Calculated properties

Task: estimate the PBEsol result for antifluorite Mg2Sn (Fm-3m) (+3% biaxial strain in the (001) plane, other dimensions held).
Answer: lowest optical-branch frequency at the BZ center (negative for an imaginary mode) 169.6 cm-1